Computed values

We ran GGA-PBE on CdHfSb2 (P3m1) and found that its unit cell volume (Z = 1) is 121.7 Å³ and its volume per atom is 30.42 Å³.

When TaBiPb2O6 (P4/mmm, tetragonal) is calculated with CHGNet 0.3.0 (machine-learned potential), the volume of the unit cell is 156.2 Å³ and the number of atoms in the cell is 10.

We ran r²SCAN+D4 on SbAsF8 (P2_1/m, monoclinic) and found that its volume of the unit cell (20 atoms) is 303.4 Å³.

We ran GGA-PBEsol on Al2Co4MoTa (P4/mmm, tetragonal) and found that its conventional cell volume (Z = 1) is 100.2 Å³.

We ran r²SCAN on Fe2YB2 (I4/mmm, tetragonal) and found that its cell volume (10 atoms) is 119.0 Å³.

When Zr2Pb3S7 (I4/mmm, tetragonal) is calculated with GGA-PBE, the cell volume (24 atoms) is 613.4 Å³.

We ran r²SCAN on GeSiO4 (P2/c) and found that its unit cell volume is 100.7 Å³ and its number of formula units Z is 2.

We ran MACE-MPA-0 (machine-learned potential) on W3Nb2C2N3 (P-6m2, hexagonal) and found that its cell volume V (10 atoms) is 104.4 Å³.

When Sc2CuAgSe4 (I-42m, tetragonal) is calculated with r²SCAN, the volume of the unit cell (Z = 2) is 412.2 Å³.

We ran r²SCAN on Li2Mg3Si2 (R-3m) and found that its volume of the conventional unit cell (hexagonal axes, Z = 3) is 373.2 Å³.

When Sb2MnFeO6 (R3, rhombohedral) is calculated with GGA-PBEsol, the unit-cell volume (hexagonal axes, Z = 3) is 360.6 Å³.

We ran r²SCAN+rVV10 on Cd2Li8As2Se3 (R-3m, rhombohedral) and found that its cell volume (hexagonal axes, Z = 3) is 853.6 Å³ and its volume per atom is 18.97 Å³.

We ran r²SCAN+rVV10 on CsTaTe3 (P63/mmc) and found that its conventional cell volume (Z = 2) is 356.1 Å³.

When WGe (Pmma) is calculated with GGA-PBE, the unit cell volume is 61.99 Å³, the number of formula units Z is 2 and the volume per atom is 15.50 Å³.

We ran GGA-PBE on Co6MgSi6 (P6/mmm, hexagonal) and found that its cell volume V is 155.2 Å³, its number of formula units Z is 1 and its volume per atom is 11.94 Å³.

When MnLaYO4 (I4mm) is calculated with GGA-PBE, the volume of the conventional unit cell is 183.4 Å³ and the number of atoms in the cell is 14.

When Rb2KNbO4 (I-42m) is calculated with SevenNet-0+D3(BJ) (machine-learned potential), the unit-cell volume (Z = 2) is 371.5 Å³.

When CuGaSiO4 (Imma) is calculated with MACE-MPA-0 (machine-learned potential), the unit-cell volume is 288.9 Å³, the number of formula units Z is 4 and the volume per atom is 10.32 Å³.

We ran vdW-DF-cx on mitrofanovite Pt3Te4 (R-3m, rhombohedral) and found that its unit cell volume (hexagonal axes, 21 atoms) is 489.7 Å³.

We ran GGA-PBE on YLaO3 (P3m1) and found that its volume of the unit cell is 76.04 Å³ and its number of formula units Z is 1.

We ran r²SCAN on HgPb2AgO6 (Cmmm, orthorhombic) and found that its volume of the conventional unit cell is 290.6 Å³, its number of atoms in the cell is 20 and its volume per atom is 14.53 Å³.

We ran GGA-PBEsol on AgZnGaSe3 (Cm) and found that its volume of the conventional unit cell (12 atoms) is 284.0 Å³ and its volume per atom is 23.67 Å³.

When rhombohedral perovskite lanthanum aluminate is calculated with r²SCAN, the unit-cell volume (hexagonal axes) is 326.4 Å³ and the number of formula units Z is 6.

We ran r²SCAN+U on FeVP2O8 (P2_1/m, monoclinic) and found that its conventional cell volume is 278.2 Å³ and its number of formula units Z is 2.

We ran PET-OMat-S (machine-learned potential) on NiPd2IrGe2 (P-4m2, tetragonal) and found that its volume of the unit cell is 89.52 Å³ and its number of atoms in the cell is 6.

When Cu3HoBa2O6 (P4/mmm, tetragonal) is calculated with r²SCAN+U, the volume of the conventional unit cell is 175.4 Å³ and the number of atoms in the cell is 12.

We ran PET-OMat-S (machine-learned potential) on Cu4Mg4S5Se3 (R3m, rhombohedral) and found that its cell volume (hexagonal axes) is 1034 Å³, its number of formula units Z is 3 and its volume per atom is 21.54 Å³.

When tungsten trioxide (Cc, monoclinic) is calculated with GGA-PBEsol, the unit cell volume is 222.4 Å³ and the number of formula units Z is 4.

We ran r²SCAN+D3(BJ) on ZrTeSe4 (C2/m, monoclinic) and found that its conventional cell volume is 321.3 Å³ and its number of formula units Z is 2.

When C19H24N4O3 (P1, triclinic) is calculated with r²SCAN+rVV10, the unit-cell volume (Z = 1) is 434.0 Å³ and the volume per atom is 8.680 Å³.

We ran r²SCAN on KCu2Se2 (I4/mmm) and found that its cell volume V (Z = 2) is 214.3 Å³.

When tetragonal WSi2 (I4/mmm) is calculated with PET-MAD-S 1.6 (machine-learned potential), the conventional cell volume (Z = 2) is 79.98 Å³.